With r2SCAN, we obtain for MnO6PdRh in P-31c a magnetic moment of 2.00 μB/formula unit.